tetragonal Mn₄CoC₂P [#140] was studied in DFT (PBE), where its unit cell volume (32 atoms) equals 289.9 Å³.
tetragonal MgAg₂SiS₄ [#121] was studied in DFT (PBEsol), where its conventional cell volume equals 337.7 Å³ and its number of atoms in the cell equals 16.
monoclinic HfZrTiSeS₅ [#8] was studied in HSE06+D3(BJ), where its unit cell volume (Z = 2) equals 372.1 Å³ and its volume per atom equals 20.67 Å³.
Within r²SCAN+SOC, NaCl-type ZnPo is found to have a cell volume of 211.4 Å³ and a number of formula units Z of 4.